Simulation summary

Na2GaF5 in P4/mmm | hybrid DFT (HSE06) | calculated smallest valence-to-conduction band gap at the same k-point 7.387 eV
BeSO4 in I-4, electrons | r2SCAN + spin-orbit coupling | Seebeck coefficient at 900 K and a carrier concentration of 1e+18 cm⁻³ -570 μV/K | Seebeck coefficient at 900 K and a carrier concentration of 1e+19 cm⁻³ -372 μV/K | Seebeck coefficient at 900 K and a carrier concentration of 1e+20 cm⁻³ -185 μV/K
PtSiS in P213 | DFT (r2SCAN) | hydrostatic pressure coefficient of the energy gap 14.5 meV/GPa | calculated change in band gap per unit volumetric strain -2.31 eV | calculated rate of change of the minimum vertical gap with the natural logarithm of volume -1.90 eV | bulk modulus −V(∂P/∂V) 159 GPa
C6H8FeN4O3 in P-1 | r2SCAN+rVV10 | E_hull 391 meV atom⁻¹ | energy of cohesion 4.60 eV atom⁻¹ | theoretical density 1.83 g/cm^3
Ba2Sr3GaAl5 in P-6m2 | DFT (r2SCAN) | shear modulus G 17.3 GPa | Young's modulus 44.3 GPa | Poisson coefficient 0.28 | theoretical density 3.75 g/cm^3 | bulk modulus −V(∂P/∂V) 33.2 GPa | universal anisotropy factor AU 0.12
C5H7Cl2N5 in Pnma | r2SCAN+rVV10 shifted to the HSE06 gap | refractive index na at 589 nm 2.00 | n (E ∥ b, λ = 589 nm) 1.58 | index of refraction along c at a wavelength of 589 nm 1.97
Mg2Hg2Se3S in Pm | DFT (r2SCAN) | θD from the mean sound velocity 189.8 K
Hf4PdZn3 in P4/mmm | DFT (r2SCAN) | mean Hf Bader volume 16.1 Å3 | mean Pd Bader volume 21.9 Å3 | mean Zn Bader volume 18.7 Å3
Ni3Ga in Pm-3m, (111) surface plane, outermost layer Ni3Ga, subsurface Ni3Ga | DFT (r2SCAN) | work function φ 4.8 eV
Ti15Sn4WO40 in P1 | r2SCANh | formation energy from the elements -3.0 eV atom⁻¹
C17H12BrF5N2 in P1 | r2SCAN+rVV10 shifted to the HSE06 gap | static refractive index n(0) 1.73 | electronic dielectric constant 3.01 | refractive index at a wavelength of 589 nm 1.77 | Δn (long-wavelength limit) 0.244 | birefringence Δn at 589 nm 0.268 | Abbe coefficient 27
C10H8Br2Cl2CuN2 in P21/c | r2SCAN+rVV10 | mean N Bader volume 12.0 Å3 | mean H Bader volume 5.7 Å3 | mean Cu Bader volume 11.0 Å3 | mean C Bader volume 10.2 Å3 | mean Br Bader volume 34.1 Å3 | mean Cl Bader volume 29.6 Å3
K2Sn2O3 in I213 | r2SCAN + spin-orbit coupling | undoped conductivity σ divided by scattering time τ at 900 K 0.00087 ×10¹⁸ per Ω m s
NaHoSe2 in R-3m, holes | hybrid DFT (HSE06) | largest ratio of power factor to scattering time at 300 K with a thermopower of at least 100 μV/K in magnitude 11 ×10¹⁰ W/(m K² s)
TeSe2 in C2/m, +2% uniaxial strain along [001] | optB86b-vdW (remark: doubtful: it relaxed to a cell whose proportions differ from the given one's by over 8%) | lowest optical phonon frequency at Γ (imaginary shown as negative) -65.04 1/cm
Pb5GeTe6 in C2/m | B3LYP | calculated energy band gap 1.6 eV